Computed values

Q: What does r2SCAN+rVV10 with HSE06 band edges give for a NaF(100) (Fm-3m)/LaOF(001) (P4/nmm) heterostructure?
A: The valence offset (film less substrate) is -3.09 eV and the conduction offset (film less substrate) is -0.647 eV.

Task: estimate the r2SCAN+rVV10 with HSE06 band edges result for Pnma SrIn2O4(001) on R-3m Th3N4(0001).
Answer: valence offset (film less substrate) -2.97 eV and conduction offset (film less substrate) -1.72 eV

Q: What does r2SCAN+rVV10 with HSE06 band edges give for a Cu2CdSnTe4(001) (I-42m)/Sr2ZnN2(001) (I4/mmm) heterostructure?
A: The valence offset (film less substrate) is -0.157 eV and the conduction offset (film less substrate) is -1.27 eV.

Q: What does r2SCAN+rVV10 with HSE06 band edges give for a SiC(110) (F-43m)/Ta2O5(100) (C2/c) heterostructure?
A: The valence offset (film less substrate) is 2.00 eV and the conduction offset (film less substrate) is -0.46 eV.

Task: estimate the r2SCAN+rVV10 with HSE06 band edges result for a SrTiO3(110) (Pm-3m)/ZrOS(110) (P213) heterostructure.
Answer: valence offset (film less substrate) -1.69 eV and conduction offset (film less substrate) -1.84 eV

Task: estimate the r2SCAN+rVV10 with HSE06 band edges result for R-3m Ba3P2O8(0001) on P-3m1 Ba5Nb4O15(0001).
Answer: valence offset (film less substrate) -0.0561 eV and conduction offset (film less substrate) 2.90 eV

Task: estimate the r2SCAN+rVV10 with HSE06 band edges result for a BiOCl(001) (P4/nmm)/La2TiO5(100) (Pnma) heterostructure.
Answer: valence offset (film less substrate) -0.169 eV and conduction offset (film less substrate) -1.90 eV

Q: What does r2SCAN+rVV10 with HSE06 band edges give for a FeF2(110) (P42/mnm)/SrZnO2(101) (Pnma) heterostructure?
A: The valence offset (film less substrate) is 0.40 eV and the conduction offset (film less substrate) is 0.25 eV.

Q: What does r2SCAN+rVV10 with HSE06 band edges give for a Cs2HgO2(001) (I4/mmm)/AlGaN2(010) (Pmc21) [wurtzite (10-10)] heterostructure?
A: The valence offset (film less substrate) is 2.60 eV and the conduction offset (film less substrate) is 1.62 eV.

Q: What does r2SCAN+rVV10 with HSE06 band edges give for an AlP(110) (F-43m)/Cu2GeS3(010) (Cc) heterostructure?
A: The valence offset (film less substrate) is -0.756 eV and the conduction offset (film less substrate) is 0.279 eV.

Q: What does r2SCAN+rVV10 with HSE06 band edges give for a TlSbTe2(0001) (R-3m)/BaF2(111) (Fm-3m) heterostructure?
A: The valence offset (film less substrate) is 5.39 eV and the conduction offset (film less substrate) is -3.34 eV.

Task: estimate the r2SCAN+rVV10 with HSE06 band edges result for a GeSb2Te4(0001) (R-3m)/MoTe2(0001) (P63/mmc) heterostructure.
Answer: valence offset (film less substrate) 0.697 eV

Q: What does r2SCAN+rVV10 with HSE06 band edges give for a CdS(110) (F-43m)/CdSnAs2(110) (I-42d) heterostructure?
A: The valence offset (film less substrate) is -1.35 eV and the conduction offset (film less substrate) is 0.573 eV.

Task: estimate the r2SCAN+rVV10 with HSE06 band edges result for a BN(0001) (P63/mmc)/Bi2O2Te(101) (I4/mmm) heterostructure, coincidence cell 3.
Answer: valence offset (film less substrate) -2.54 eV and conduction offset (film less substrate) 2.77 eV

Q: What does r2SCAN+rVV10 with HSE06 band edges give for a SrMg2Bi2(0001) (P-3m1)/AlN(11-20) (P63mc) heterostructure, coincidence cell 2?
A: The valence offset (film less substrate) is 2.89 eV and the conduction offset (film less substrate) is -2.19 eV.

Q: What does r2SCAN+rVV10 with HSE06 band edges give for a Pb2ZrTiO6(110) (I4mm) [perovskite (100)]/InGaO3(11-20) (P63/mmc) heterostructure?
A: The valence offset (film less substrate) is 1.10 eV.

Task: estimate the r2SCAN+rVV10 with HSE06 band edges result for a K3AuO(110) (Pm-3m)/Au2O3(010) (Fdd2) heterostructure.
Answer: valence offset (film less substrate) 0.40 eV and conduction offset (film less substrate) -0.69 eV

Q: What does r2SCAN+rVV10 with HSE06 band edges give for F-43m GaN(110) on Ibam Ba2ZnAs2(010)?
A: The valence offset (film less substrate) is -1.91 eV and the conduction offset (film less substrate) is -0.03 eV.

Q: What does r2SCAN+rVV10 with HSE06 band edges give for Cmcm CaSO4(010) on P42/mnm RuIn3(001)?
A: The valence offset (film less substrate) is -4.49 eV and the conduction offset (film less substrate) is 3.17 eV.

Task: estimate the r2SCAN+rVV10 with HSE06 band edges result for a Li2PdO2(001) (Immm)/Zr3GeO8(101) (I-42m) heterostructure.
Answer: valence offset (film less substrate) 1.13 eV and conduction offset (film less substrate) -1.33 eV

Q: What does r2SCAN+rVV10 with HSE06 band edges give for Pnma CaZrO3(010) on P-3m1 SrMg2Sb2(0001)?
A: The valence offset (film less substrate) is -4.03 eV and the conduction offset (film less substrate) is 0.31 eV.

Q: What does r2SCAN+rVV10 with HSE06 band edges give for a XeF4(10-2) (P21/c)/SrMoO4(001) (I41/a) heterostructure?
A: The valence offset (film less substrate) is -0.83 eV and the conduction offset (film less substrate) is -1.37 eV.

Q: What does r2SCAN+rVV10 with HSE06 band edges give for a CaWO4(101) (I41/a)/Ba3Nb2O8(01-12) (R-3m) heterostructure?
A: The valence offset (film less substrate) is -0.0254 eV and the conduction offset (film less substrate) is -0.634 eV.

Q: What does r2SCAN+rVV10 with HSE06 band edges give for a BiVO4(010) (C2/c)/Y3TaO7(010) (C2221) heterostructure?
A: The valence offset (film less substrate) is -0.702 eV and the conduction offset (film less substrate) is -2.63 eV.